compound, symmetry, theory, remark, result, experiment
As2CuO7Sr, "P21/c, no. 14", hybrid DFT (HSE06), -, calculated minimum direct band gap 4.35 eV, -
K2O4SrZn2, "C2/m, no. 12", hybrid DFT (HSE06), -, calculated minimum direct band gap 3.56 eV; calculated band gap with SOC 3.52 eV, -
La2Sn2O7, P21/c, hybrid DFT (HSE06), -, calculated minimum direct band gap 3.60 eV, "La2Sn2O7 (pyrochlore, Fd-3m): band gap = 4.5 eV"
BiCuO2, "R-3m, no. 166", hybrid DFT (HSE06), -, "calculated minimum direct band gap 2.94 eV; calculated band gap with SOC 1.25 eV; calculated direct gap E_g,dir with spin-orbit coupling included 2.50 eV", -
HfNiO6Sr2, "Fm-3m, no. 225", hybrid DFT (HSE06), -, calculated minimum direct band gap 2.31 eV; calculated band gap with SOC 2.31 eV, -
Cs2CuNbSe4, Fddd, r2SCAN+D4, -, calculated minimum direct band gap 2.24 eV, -
CaO6Pb2U, "P21/c, no. 14", DFT (r2SCAN), -, calculated minimum direct band gap 1.91 eV; calculated band gap with SOC 1.69 eV, -
N11Si6Sm3, "P4bm, no. 100", hybrid DFT (HSE06), 4f levels left out, calculated minimum direct band gap 4.21 eV, -